First-principles data

At the a learned potential, harmonic, at constant volume, on a structure that the potential relaxed and DFT didn't level, tetragonal Ta₂IrB₂ (P4/mbm) shows a harmonic vibrational heat capacity at T = 298 K using a machine-learning force field (MLFF) of 100.0 J/(mol K).
At the PBEsol+DMFT level, TaRh2Zn (I4/mmm) shows a Sommerfeld coefficient of 2.880 mJ/(mol K²).
According to DFT (r2SCAN), cubic Ba₂GdCmO₆ (Fm3̄m) has an E_hull of 34 meV atom⁻¹, a cohesive energy of 5.92 eV per atom, a density of states at the Fermi level of 0.16 per eV per atom, a bare Sommerfeld coefficient of 0.45 ×10⁻⁴ k_B/K per atom, a density of 7.67 g/cm3 and a net magnetic moment of 0.00 μB per formula unit.
According to DFT (r2SCAN), orthorhombic CaAuGaAl (Cmc2₁) has an E_hull of 52 meV atom⁻¹, a cohesive energy of 3.61 eV per atom, a density of states at the Fermi level of 0.26 per eV per atom, a bare Sommerfeld coefficient of 2.48 mJ/(mol K²), a density of 7.04 g/cm3 and a ΔHf (incl. SOC) of -0.646 eV per atom.
At the r2SCAN+rVV10 level, monoclinic Rb₃KTl₂Cl₆ (C2/m) shows a S_vib(50 K) of 127 J/(mol K), a S_vib(100 K) of 277 J/(mol K), a S_vib(200 K) of 467 J/(mol K), a S_vib(298 K) of 582 J/(mol K), a S_vib(600 K) of 790 J/(mol K) and a S_vib(1000 K) of 942 J/(mol K).
At the PBEsol+DMFT level, orthorhombic CrIr (Pmma) shows a Sommerfeld coefficient of 5.110 mJ/(mol K²).
At the DFT (r2SCAN) level, tetragonal La₂Co₄GaGe₃ (P4̄m2) shows an E_hull of 92 meV atom⁻¹, a cohesive energy of 4.56 eV per atom, a density of states at the Fermi level of 0.69 per eV per atom, a bare Sommerfeld coefficient of 16.2 mJ/(mol K²) and a density of 7.68 g/cm3.
At the DFT (r2SCAN) level, rhombohedral CsTe₂O₆ (R3̄m) shows a Cv(50 K) of 41.4 J/(mol K), a Cv(100 K) of 84.6 J/(mol K), a Cv(200 K) of 144.9 J/(mol K), a Cv(298 K) of 177.3 J/(mol K), a Cv(600 K) of 209.7 J/(mol K) and a Cv(1000 K) of 218.7 J/(mol K).
According to DFT (r2SCAN), tetragonal BaRu₄Si₄ (P4₂/n) has an E_hull of 96 meV atom⁻¹, a cohesive energy of 5.70 eV per atom, a density of states at the Fermi level of 0.47 per eV per atom, a bare Sommerfeld coefficient of 9.99 mJ/(mol K²) and a density of 7.07 g/cm3.
At the DFT (r2SCAN) level, Ti2Mn2C3 (C2/m) shows an E_hull of 54 meV atom⁻¹, a cohesive energy of 6.06 eV per atom, a density of states at the Fermi level of 0.08 per eV per atom, a bare Sommerfeld coefficient of 1.26 mJ/(mol K²) and a density of 5.42 g/cm3.
At the r2SCAN+rVV10 level, trigonal Hg₂ReF₆ (P3̄1m) shows an E_hull of 20 meV atom⁻¹, a cohesive energy of 3.54 eV per atom, a density of states at the Fermi level of 0.37 per eV per atom, a bare Sommerfeld coefficient of 7.92 mJ/(mol K²), a density of 7.92 g/cm3 and a ΔHf (incl. SOC) of -1.880 eV per atom.
At the DFT (r2SCAN) level, MnCoP2 (Pmn21) shows an E_hull of 69 meV atom⁻¹, a cohesive energy of 4.20 eV per atom, a density of states at the Fermi level of 0.62 per eV per atom, a bare Sommerfeld coefficient of 5.80 mJ/(mol K²) and a density of 6.26 g/cm3.
At the DFT (r2SCAN) level, cubic Cu₆InO₈ (Fm3̄m) shows a Cv(50 K) of 39 J/(mol K), a Cv(100 K) of 114 J/(mol K), a Cv(200 K) of 230 J/(mol K), a Cv(298 K) of 291 J/(mol K), a Cv(600 K) of 350 J/(mol K) and a Cv(1000 K) of 364 J/(mol K).
At the DFT (r2SCAN) level, rhombohedral PrAlO₃ shows a S_vib(50 K) of 4.5 J/(mol K), a S_vib(100 K) of 19.5 J/(mol K), a S_vib(200 K) of 54.5 J/(mol K), a S_vib(298 K) of 87.0 J/(mol K), a S_vib(600 K) of 160.5 J/(mol K) and a S_vib(1000 K) of 221.0 J/(mol K).
At the DFT (r2SCAN) level, orthorhombic MnCuSb₂ (Amm2) shows an E_hull of 150 meV atom⁻¹, a cohesive energy of 3.02 eV per atom, a density of states at the Fermi level of 0.45 per eV per atom, a bare Sommerfeld coefficient of 4.28 mJ/(mol K²), a density of 7.72 g/cm3 and a ΔHf (incl. SOC) of 0.035 eV per atom.
At the DFT (r2SCAN) level, orthorhombic Hf₂In₃ (Fdd2) shows an E_hull of 58 meV atom⁻¹, a cohesive energy of 4.18 eV per atom, a density of states at the Fermi level of 0.41 per eV per atom, a bare Sommerfeld coefficient of 4.75 mJ/(mol K²), a density of 10.71 g/cm3 and a ΔHf (incl. SOC) of -0.201 eV per atom.